Simulation summary

## rock-salt ZnO (Fm-3m)
DFT (r2SCAN) results
cell volume (8 atoms): 77.68 Å³

## Ir6ZrHf2Sc3 (Cmmm, No. 65)
hybrid DFT (HSE06) results
cell volume (Z = 2): 409.8 Å³
volume per atom: 17.08 Å³

## Ni2MoHg (P4/mmm, No. 123)
DFT (r2SCAN) results
cell volume: 56.25 Å³
number of atoms in the cell: 4

## NiV2 (Fmmm, No. 69)
DFT (PBEsol) results
cell volume: 143.2 Å³
number of formula units Z: 4
volume per atom: 11.93 Å³

## Nb13KO33 (P1, No. 1)
DFT (r2SCAN) results
cell volume: 668.3 Å³
number of atoms in the cell: 47

## ZnTi2N MAX phase
MS0 results
cell volume (Z = 2): 104.0 Å³
volume per atom: 13.00 Å³

## Ru2Ag3As5 (P-1)
r2SCAN+rVV10 results
cell volume: 1398 Å³
number of atoms in the cell: 80

## Na2O2Br (C2/c, No. 15)
r2SCAN+rVV10 results
cell volume (Z = 4): 359.8 Å³
volume per atom: 17.99 Å³

## MnS (P63/mmc)
DFT (PBE) results
cell volume (4 atoms): 64.56 Å³

## Al2Ga2GeO8 (C2/m, No. 12)
DFT (r2SCAN) results
cell volume: 266.5 Å³
number of formula units Z: 2
volume per atom: 10.25 Å³

## Se2S (P2_1, No. 4)
PET-OMAD-S+D3(BJ) (machine-learned potential) results
remark: doubtful: it relaxed to a cell whose proportions differ from the given one's by over 8%
cell volume (6 atoms): 129.1 Å³
volume per atom: 21.51 Å³

## Au4CdSc (F-43m, No. 216)
DFT (PBEsol) results
cell volume (Z = 4): 450.8 Å³

## Ba2(SO4)2·H2O (P31)
DFT (r2SCAN) results
cell volume: 649.8 Å³
number of atoms in the cell: 45
volume per atom: 14.44 Å³

## VMn (Pm-3m)
MACE-MPA-0 (machine-learned potential) results
cell volume: 23.77 Å³
number of formula units Z: 1
volume per atom: 11.88 Å³

## SnMgGe2O4 (I4mm, No. 107)
r2SCAN+rVV10 results
cell volume (16 atoms): 240.2 Å³

## SnZnMg (P6_3/mmc, No. 194)
DFT (PBEsol) results
cell volume (Z = 2): 121.2 Å³

## Ni2TaSi2 (I4/mmm, No. 139)
r2SCAN+rVV10 results
cell volume (Z = 2): 125.7 Å³

## Al3Zn3Zr2 (Pmmm, No. 47)
PET-MAD-S 1.6 (machine-learned potential) results
cell volume (Z = 1): 132.6 Å³

## Cu5AgNi (R3m, No. 160)
hybrid DFT (HSE06) results
cell volume (hexagonal axes): 265.7 Å³
number of formula units Z: 3

## ZnSiO6H6 (R3, No. 146)
DFT (r2SCAN) results
cell volume (hexagonal axes): 296.5 Å³
number of atoms in the cell: 42

## Fe2CeSi2 (I4/mmm, No. 139)
DFT (r2SCAN) results
cell volume: 164.5 Å³
number of formula units Z: 2

## Ag2GeS3 (Cmc2_1, No. 36)
PBE0 results
cell volume (Z = 4): 543.8 Å³

## cubic Laves phase Rh2Eu
DFT (PBEsol) results
cell volume: 423.0 Å³
number of formula units Z: 8
volume per atom: 17.63 Å³

## Si5Ge3Sn2 (R3m, No. 160)
PET-MAD-S 1.6 (machine-learned potential) results
cell volume (hexagonal axes, 30 atoms): 711.9 Å³